{"compound": "Ba4H4At3Cl", "space_group": "I4mm", "method": "r2SCAN+SOC", "volume of the conventional unit cell [Å³]": 722.4, "number of formula units Z": 2}
{"compound": "Li3CrS4", "space_group": "P-43m", "method": "DFT (PBEsol)", "conventional cell volume [Å³]": 200.4, "number of atoms in the cell": 8, "volume per atom [Å³]": 25.04}
{"compound": "ZrNbMo2S8", "space_group": "P-6m2", "method": "GFN1-xTB (tight binding)", "remark": "doubtful: it relaxed to a cell whose proportions differ from the given one's by over 8%", "cell volume (12 atoms) [Å³]": 220.6}
{"compound": "Sc2TiO5", "space_group": "C2/m", "method": "r2SCAN+rVV10", "conventional cell volume [Å³]": 399.7, "number of atoms in the cell": 32}
{"compound": "InGaSb2", "space_group": "I-42d", "method": "PET-MAD-S 1.6+D3(BJ) (machine-learned potential)", "volume of the unit cell [Å³]": 500.4, "number of atoms in the cell": 16}
{"compound": "C6H8P2", "space_group": "P2_1/c", "method": "r2SCAN+D3(BJ)", "remark": "doubtful: the cell isn't fully relaxed", "unit cell volume [Å³]": 326.3, "number of formula units Z": 2, "volume per atom [Å³]": 10.20}
{"compound": "Hf2ZrC3", "space_group": "P-3m1", "method": "SevenNet-0 (machine-learned potential)", "volume of the conventional unit cell (6 atoms) [Å³]": 76.64}
{"compound": "Ta2HfSi3C6", "space_group": "P3m1", "method": "HSE12s", "volume of the unit cell [Å³]": 149.1, "number of formula units Z": 1}
{"compound": "Al3GaSnSb2Te", "space_group": "Cm", "method": "DFT (PBEsol)", "conventional cell volume [Å³]": 471.5, "number of atoms in the cell": 16, "volume per atom [Å³]": 29.47}
{"compound": "barium manganese fluoride (BaMnF4)", "space_group": "Cmc2_1", "method": "vdW-DF-cx", "cell volume V (24 atoms) [Å³]": 378.0, "volume per atom [Å³]": 15.75}
{"compound": "Nb3Ir", "space_group": "Pm-3n", "method": "DFT (PBE)", "unit cell volume (8 atoms) [Å³]": 137.9, "volume per atom [Å³]": 17.23}
{"compound": "HfO2", "space_group": "Pbcn", "method": "SevenNet-l3i5 (machine-learned potential)", "unit-cell volume (Z = 4) [Å³]": 149.3}
{"compound": "MgRh3In2", "space_group": "P-3m1", "method": "r2SCAN+SOC", "volume of the conventional unit cell [Å³]": 95.21, "number of formula units Z": 1}
{"compound": "Hg4SSe3", "space_group": "Cm", "method": "hybrid DFT (HSE06)", "volume of the conventional unit cell [Å³]": 457.6, "number of formula units Z": 2, "volume per atom [Å³]": 28.60}
{"compound": "potassium nitrite (KNO2)", "space_group": "Cm", "method": "MS-B86bl", "unit cell volume (Z = 2) [Å³]": 166.9}
{"compound": "scandium monosulfide (ScS)", "space_group": "P-6m2", "method": "DFT (PBEsol)", "volume of the unit cell (2 atoms) [Å³]": 34.97}